At the optB86b-vdW level, Pd2AuZn3 (space group P4/mmm) shows a near-Fermi-level density of states (DOS, window half-width ≈ 0.2 eV) of 0.295 states/eV per atom.
According to DFT (r2SCAN), RuNiAs (space group #11) has an average partial charge on nickel by Bader partitioning of 0.10 e, an average partial charge on ruthenium by Bader partitioning of 0.06 e and an average partial charge on arsenic by Bader partitioning of -0.15 e.
According to DFT (PBEsol), Au$_4$Ni (space group #139) (remark: without LO-TO splitting) has a highest Γ-point phonon frequency of 218 cm^-1.
At the r²SCAN+rVV10 level, an orthorhombic SrSn(111)/cubic YSe(100) stack shows an ideal work of separation (W$_{sep}$) of 0.94 J m-2, a shortest nearest-neighbour distance across the interface of 3.05 Å and a work function of SrSn minus that of YSe of 0.70 eV.